Calculated properties

Within HSE06, a neutral Ni vacancy in MgRuNiGa in F-43m (32-atom cell) is found to have a density of states N(E) averaged over approximately E_F ± 0.4 eV of 0.329 states/eV per atom.

Within r2SCAN, Mn₂RhPt in I4/mmm, tetragonal is found to have a CIE L* of 84, a color coordinate a* of -5, a b* (CIELAB color) of 0.00 and a C* (CIELAB color) of 5.

Within r²SCAN+U+rVV10, FeNpI6 in P-31m is found to have a Fe–I nearest-neighbor distance of 2.86 Å and a Np–I nearest-neighbor distance of 3.00 Å.

Within r²SCAN+rVV10, I41/amd Sn(100) on F-43m InP(110) is found to have a shortest film–substrate distance of 2.64 Å and an interfacial dipole of -0.629 eV.

Within r2SCAN, CrRhPd₂ in P4/mmm, tetragonal is found to have a DOS at the Fermi level of 1.24 per eV per atom.

Within SG4, Rb₂KTeH in P4/mmm, tetragonal ([100] axis strained uniaxially by +1%) is found to have a static dielectric constant ε_0 of 14.2.

Within r2SCAN, mullite-type Bi₂Ga₄O₉ is found to have a total magnetic moment per atom of 0.00 Bohr magnetons per atom.

cesium bromide (110)/Si₃Ge(112) [diamond structure (110)] was studied in r²SCAN+rVV10, where its ideal work of separation (W_sep) equals 0.309 J/m2, its shortest film–substrate distance equals 2.38 Å and its interfacial dipole equals -1.72 eV.

Ir(001) on La2O3(0001) (A-type sesquioxide structure) was studied in r²SCAN+rVV10, where its separation between the metal and substrate slabs equals 1.95 Å.

SrCa₂SnSe₄ in P2/m, monoclinic was studied in r²SCAN+rVV10, where its Bader volume averaged over Sr sites equals 18.9 Å³, its Bader volume averaged over Ca sites equals 14.1 Å³, its Bader volume averaged over Sn sites equals 24.2 Å³ and its Bader volume averaged over Se sites equals 37.1 Å³.

Ca₃ZnGe₅O₁₄ in P321, trigonal was studied in r2SCAN, where its powder SHG coefficient equals 1.07 pm/V, its largest second-harmonic generation d coefficient for all-parallel polarisations equals 1.55 pm/V and its Miller's rule coefficient Δ equals 0.082 pm/V.

ordered Ta₂Se₀.₂₅S₀.₇₅ in I4mm, tetragonal was studied in r²SCAN+D3(BJ), where its cell volume per atom equals 17.3 Å³/atom.